{"formula": "monoclinic Ag7In3", "sg": "C2", "xc": "PET-OMat-S (machine-learned potential)", "unit-cell volume [Å³]": 388.6, "number of atoms in the cell": 20}
{"formula": "rhombohedral Sr2AuN", "sg": "R-3m", "xc": "PBEsol", "unit-cell volume (hexagonal axes) [Å³]": 279.8, "number of atoms in the cell": 12}